Computed values

Calculations on SrSO₃ (strontium sulfite) (P2₁/m) with r2SCAN yield a C_V,m at 50 K of 20.0 J/(mol K), a C_V,m at 100 K of 49.5 J/(mol K), a C_V,m at 200 K of 76.0 J/(mol K), a C_V,m at 298 K of 91.0 J/(mol K), a C_V,m at 600 K of 112.0 J/(mol K) and a C_V,m at 1000 K of 119.5 J/(mol K).
With r2SCAN, we obtain for Cr₃Pt (Pm3̄n) a C_V,m at 50 K of 20.4 J/(mol K), a C_V,m at 100 K of 56.8 J/(mol K), a C_V,m at 200 K of 85.2 J/(mol K), a C_V,m at 298 K of 92.8 J/(mol K), a C_V,m at 600 K of 98.0 J/(mol K) and a C_V,m at 1000 K of 99.2 J/(mol K).
Calculations on BaBAsO5 (P3121) with r2SCAN yield a C_V,m at 50 K of 29.6 J/(mol K), a C_V,m at 100 K of 62.4 J/(mol K), a C_V,m at 200 K of 104.8 J/(mol K), a C_V,m at 298 K of 133.6 J/(mol K), a C_V,m at 600 K of 174.4 J/(mol K) and a C_V,m at 1000 K of 189.6 J/(mol K).
Calculations on Ni(NO₃)₂·2H₂O (P2₁/c) with r2SCAN+U+rVV10 yield a C_V,m at 50 K of 34 J/(mol K), a C_V,m at 100 K of 94 J/(mol K), a C_V,m at 200 K of 164 J/(mol K), a C_V,m at 298 K of 207 J/(mol K), a C_V,m at 600 K of 279 J/(mol K) and a C_V,m at 1000 K of 318 J/(mol K).
With r2SCAN+U, we obtain for CaMg₁₄NiO₁₆ (Pmmm) a C_V,m at 50 K of 19 J/(mol K), a C_V,m at 100 K of 150 J/(mol K), a C_V,m at 200 K of 448 J/(mol K), a C_V,m at 298 K of 598 J/(mol K), a C_V,m at 600 K of 739 J/(mol K) and a C_V,m at 1000 K of 778 J/(mol K).
Calculations on YInSe₂ (R3̄m) with r2SCAN+rVV10 yield a C_V,m at 50 K of 49.6 J/(mol K), a C_V,m at 100 K of 79.6 J/(mol K), a C_V,m at 200 K of 93.6 J/(mol K), a C_V,m at 298 K of 96.8 J/(mol K), a C_V,m at 600 K of 99.2 J/(mol K) and a C_V,m at 1000 K of 99.6 J/(mol K).
In experiments on Lu3Al5O12 (Ia-3d), the heat capacity is 350 J/(mol K) (garnet). Calculations on Lu₃Al₅O₁₂ (LuAG) (Ia3̄d) with r2SCAN yield a C_V,m at 50 K of 38 J/(mol K), a C_V,m at 100 K of 110 J/(mol K), a C_V,m at 200 K of 256 J/(mol K), a C_V,m at 298 K of 346 J/(mol K), a C_V,m at 600 K of 450 J/(mol K) and a C_V,m at 1000 K of 480 J/(mol K).
Calculations on Zr4Al3 (P6/mmm) with r2SCAN yield a C_V,m at 50 K of 30.8 J/(mol K), a C_V,m at 100 K of 93.8 J/(mol K), a C_V,m at 200 K of 144.9 J/(mol K), a C_V,m at 298 K of 160.3 J/(mol K), a C_V,m at 600 K of 170.8 J/(mol K) and a C_V,m at 1000 K of 172.9 J/(mol K).
With r2SCAN, we obtain for SrHBr (P4/nmm) a C_V,m at 50 K of 25.8 J/(mol K), a C_V,m at 100 K of 41.4 J/(mol K), a C_V,m at 200 K of 49.8 J/(mol K), a C_V,m at 298 K of 56.1 J/(mol K), a C_V,m at 600 K of 67.5 J/(mol K) and a C_V,m at 1000 K of 71.7 J/(mol K).
With r2SCAN, we obtain for CaSiP₂ (P4₁2₁2) a C_V,m at 50 K of 16.4 J/(mol K), a C_V,m at 100 K of 44.0 J/(mol K), a C_V,m at 200 K of 73.6 J/(mol K), a C_V,m at 298 K of 85.6 J/(mol K), a C_V,m at 600 K of 96.0 J/(mol K) and a C_V,m at 1000 K of 98.4 J/(mol K).
Calculations on Ho₂S₃ (holmium(III) sulfide) (Pnma) with r2SCAN yield a C_V,m at 50 K of 31.5 J/(mol K), a C_V,m at 100 K of 71.0 J/(mol K), a C_V,m at 200 K of 105.0 J/(mol K), a C_V,m at 298 K of 115.0 J/(mol K), a C_V,m at 600 K of 122.0 J/(mol K) and a C_V,m at 1000 K of 124.0 J/(mol K).
With r2SCAN, we obtain for MgTa₂O₆ (magnesium tantalate) (Pmn2₁) a C_V,m at 50 K of 22.5 J/(mol K), a C_V,m at 100 K of 64.8 J/(mol K), a C_V,m at 200 K of 133.2 J/(mol K), a C_V,m at 298 K of 169.2 J/(mol K), a C_V,m at 600 K of 207.0 J/(mol K) and a C_V,m at 1000 K of 217.8 J/(mol K).